Computed values

- Co$_{2}$La$_{2}$Mg$_{3}$ (space group C2/m, No. 12): r2SCAN net moment 0.0 μB/atom
- Ag12Al3Sn (space group P4/mmm): r2SCAN energy of formation 0.0 eV/atom
- Al$_{3}$MnRh$_{2}$ (space group P4/mmm, No. 123), biaxially strained by +1% in the (110) plane: TPSS net moment 0.4 μB/atom
- Mg2ZnSe2S (space group Cmc21): r2SCAN mean on site force constant (Mg) 100 N/m, mean on site force constant (Zn) 100 N/m, mean on site force constant (Se) 118 N/m, mean on site force constant (S) 135 N/m
- Al$_{2}$Rh$_{2}$Sr (space group P4/nmm, No. 129), (100) surface plane, 4.3 Å thick: r2SCAN density of states within about 0.2 eV of the Fermi level 0.684 states/eV per atom
- Cl$_{6}$KNaOs (space group P312, No. 149): r2SCAN+rVV10 energy above hull 59 meV/atom, cohesive energy 3.41 eV/atom, density 3.09 g/cm³, formation energy with spin-orbit coupling -1.364 eV/atom
- AlCa$_{2}$Ga$_{2}$Pd$_{5}$ (space group P4/mbm, No. 127): r2SCAN absorption of a small sphere in water (400 to 700 nm) 31 μm²/μm³, absorption of a small sphere in water (700 to 1350 nm) 4.5 μm²/μm³
- SnZnZr$_{4}$ (space group P4/mcc, No. 124): r2SCAN quadrupole coupling size (Zn) 11.7 MHz, highest NQR line (Zn) 3.52 MHz, field gradient Vzz (Sn) 18.8 ×10²¹ V/m², field gradient's asymmetry (Sn) 0.00
- CaIr$_{2}$Ni$_{4}$ (space group I4/mmm, No. 139): r2SCAN sizes of spin moments (with spin-orbit coupling, Ni) 0.23 μB
- Rb2MgTiS4 (space group I-4): r2SCAN+rVV10 electron density of states mass 2.4 m_e, effective density of conduction states at 300 K 9.1e+19 per cm³, distance to the next conduction band 0.08 eV, hole mass 6.4 m_e, hole density of states mass 15 m_e, effective density of valence states at 300 K 1.4e+21 per cm³
- HISeZr, two-dimensional crystal, 2L, θ = 180°, Se atop H: vdW-DF-cx binding energy of the two layers 0.317 J/m²
- Na$_{3}$O$_{6}$PtZn$_{2}$ (space group C2/m, No. 12): HSE06 calculated gap of one spin 4.26 eV
- Cr2GaC MAX phase (space group P63/mmc), Pb substituting for Ga, 1 in 8: PBEsol+DMFT largest lasting moment of a d shell in the paramagnet 0.614 μB, largest instantaneous moment of a d shell 2.061 μB
- AuLa$_{6}$Pt$_{5}$ (space group C2/m, No. 12): r2SCAN resistivity times mean free path along worst axis 17.4 ×10⁻¹⁶ Ω m²
- Cs$_{4}$O$_{6}$Y$_{2}$ (space group C2/m, No. 12): r2SCAN mean Bader charge (Cs) 0.79 e, mean Bader charge (Y) 2.15 e, mean Bader charge (O) -1.24 e
- B$_{2}$NdOs$_{2}$ (space group Fddd, No. 70): r2SCAN states at the Fermi level 0.34 per eV per atom
- AsIn$_{3}$P$_{2}$ (space group Cc, No. 9): HSE06+SOC undoped Seebeck coefficient (best conducting, 600 K) -613 μV/K, undoped Seebeck coefficient (best conducting, 900 K) -386 μV/K, undoped Seebeck coefficient (second, 600 K) -628 μV/K, undoped Seebeck coefficient (second, 900 K) -396 μV/K, undoped Seebeck coefficient (third, 600 K) -637 μV/K, undoped Seebeck coefficient (third, 900 K) -397 μV/K
- BaCuGaP$_{2}$ (space group C2/m, No. 12): r2SCAN electrons per atom (filled shells, Ga 4p) 2.0, electrons per atom (filled shells, P 3p) 4.3, band centre from the valence band top (filled shells, P 3p) -3.37 eV
- Na3Sr2PaTe6 (space group C2/m): r2SCAN+rVV10 mean Bader charge (Na) 0.86 e, mean Bader charge (Sr) 1.46 e, mean Bader charge (Pa) 1.97 e, mean Bader charge (Te) -1.24 e
- Ni5Al6O14 (space group P-1): HSE06 (remark: without scattering by spins) lattice thermal conductivity along a at 300 K by the Boltzmann equation in HSE06 13.05 W/(m K), lattice thermal conductivity along b at 300 K by the Boltzmann equation in HSE06 13.34 W/(m K), lattice thermal conductivity along c at 300 K by the Boltzmann equation in HSE06 10.76 W/(m K), mean lattice thermal conductivity with one isotope of each element at 300 K by the Boltzmann equation in HSE06 12.48 W/(m K), lattice thermal conductivity in its best direction at 300 K by the Boltzmann equation in HSE06 13.44 W/(m K)
- SrMg3SnN4 (space group Cm): HSE06 lowest optical phonon at the zone centre (negative if imaginary) 61.82 cm⁻¹
- La3Co2Ga2N3 (space group I4/mmm): r2SCAN nearest neighbours (Co–N) 1.76 Å, nearest neighbours (Co–Ga) 2.39 Å, nearest neighbours (La–N) 2.46 Å
- IrK$_{2}$O$_{4}$Ra (space group I$\bar{4}$m2, No. 119): HSE06 calculated band gap 2.3 eV
- F$_{8}$Ni$_{3}$Rb$_{2}$ (space group C2/m, No. 12): r2SCAN+U field gradient Vzz (Rb) -8.75 ×10²¹ V/m², field gradient's asymmetry (Rb) 0.36, quadrupole coupling size (Rb) 28.3 MHz, highest NQR line (Rb) 14.4 MHz
- InSbSe$_{4}$ (space group P2/m, No. 10), n-type conduction: HSE06+SOC highest power factor over relaxation time (with a coefficient of at least 100 microvolt per K, 900 K) 18 ×10¹⁰ W/(m K² s)
- monoclinic La$_{2}$SiO$_{5}$(100)/monoclinic NdNbO$_{4}$(22$\bar{1}$) stack: r2SCAN+rVV10 with HSE06 band edges (remark: 4f levels left out) valence offset (film less substrate) 0.10 eV, conduction offset (film less substrate) 1.16 eV
- TiCuAl2 (space group P4mm): r2SCAN elastic constant C13 107.2 GPa, elastic constant C33 139.5 GPa, elastic constant C44 109.0 GPa, Poisson's ratio (Hill average) 0.305, longitudinal speed of sound in a polycrystal 6.424 km/s, transverse speed of sound in a polycrystal 3.403 km/s
- CoSi$_{2}$(001) contact to Si(001) with Co at half-monolayer coverage and sulfur substituted for silicon at the interface, 1.69 × 10¹⁴ atoms per square centimeter: HSE06 (remark: another sort of site lies lower; a lone dopant may differ; an idealized interface; the same calculation in r2SCAN failed its lab check) shift of the electron barrier (doped less clean) -0.05 eV
- Co6CuP4 (space group P-6m2): r2SCAN mean Bader basin volume (Co) 9.6 Å³, mean Bader basin volume (Cu) 10.9 Å³, mean Bader basin volume (P) 12.7 Å³
- HfZrRh (space group P4/mmm): r2SCAN electrons outside the atoms per formula unit 0.19
- GeMgSr (space group Pnma, No. 62), V$_{\mathrm{Mg}}^{0}$ center, μ_Mg at the Mg-rich limit: r2SCAN defect formation energy 1.3 eV
- Fe2NiPt8 (space group C2/m): r2SCAN states at the Fermi level 0.71 per eV per atom